According to r2SCAN shifted to the HSE06 gap, RbCa₂ReN₄ (space group Pmn2₁, orthorhombic) has an energy at which direct absorption first reaches 1 per micrometre of 4.03 eV, a calculated onset–gap separation (E_onset − E_gap) of 0.08 eV, an energy at which direct absorption first reaches 10 per micrometre of 4.11 eV, a direct optical absorption coefficient α at λ = 589 nm of 0.00 per μm and an ideal solar cell efficiency η (thickness L = 0.5 μm, direct absorption) of 0.0 %. According to DFT (r2SCAN), WNi₂Zn (space group P4/mmm, tetragonal) has an E_form of -0.09 eV atom⁻¹. At the DFT (r2SCAN) level, ZrAsO₄ (space group Cm, monoclinic) shows a high-frequency dielectric constant of 3.69, an ionic dielectric constant of 7.92, a n of 1.92, an optical birefringence of 0.160, a normal-incidence reflectivity from ε∞ of 0.099 and an electronic polarizability of 10.1 Å³ per formula unit. According to hybrid DFT (HSE06), C₁₄H₂₂Cu₃O₁₆S₂ (space group P-1, triclinic) has a largest sphere-integrated Cu moment magnitude of 0.78 Bohr magnetons. According to r2SCAN+U and HSE06, NiCr2GeO6 (space group R3) has a piezoelectric stress coefficient e33 maximized over crystal orientation of 0.57 C/m2, a piezoelectric coefficient d33 maximized over crystal orientation of 1.9 pC/N, a maximum shear piezoelectric coefficient d of 3.3 pC/N, an absolute value of the hydrostatic piezoelectric charge coefficient of 1.3 pC/N, a largest longitudinal piezoelectric voltage constant of 20.4 mV m/N and a maximum thickness-mode electromechanical coupling coefficient k_t² of 0.9 %. According to DFT (r2SCAN), NbPd₆Sb (space group P4/mmm, tetragonal) has a DOS(EF) (with SOC) of 0.61 per eV per atom. According to DFT (r2SCAN), chalcopyrite MgSiN2 (space group I-42d) has a conduction-band density-of-states effective mass of 0.42 m_0, a Nc at 300 K of 6.9e+18 per cm³, a CB1–CB2 separation of 0.85 eV, a hole effective mass of 1.8 m_0, a valence band DOS mass of 4.4 m_0 and an effective density of states for holes at T = 300 K of 2.3e+20 per cm³. According to rVV10, Sn₃S₂Se₄ (space group P-3m1, trigonal) (in the Zr₃S₂Se₄ lattice) (remark: without LO-TO splitting) has a highest Γ-point phonon frequency of 315 1/cm. At the DFT (r2SCAN) level, Hf₂Ni₂Sb (space group P4/mbm, tetragonal) shows a Sb 5p orbital occupancy per atom of 3.7 and an occupied Sb 5p band center relative to the Fermi level of -4.32 eV. According to DFT (r2SCAN), ordered Sc₀.₅Al₀.₅YN₂ (space group P2/m, monoclinic) has a crystal density of 5.159 g/cm3, an average nearest-neighbor distance of 2.261 Å, a unit-cell edge length a of 5.657 Å, a unit-cell parameter b of 3.259 Å, a unit-cell parameter c of 5.690 Å and a conventional unit cell angle β of 110.2 degrees. At the DFT (r2SCAN) level, a neutral Ba vacancy in BaPbSi2O6 (space group Cmcm) (Ba-rich) shows a variation of the total magnetic moment of 2 Bohr magnetons. According to r2SCAN+rVV10, Tl₈SnO₆ (space group R-3, rhombohedral) has an E_form of -0.89 eV atom⁻¹.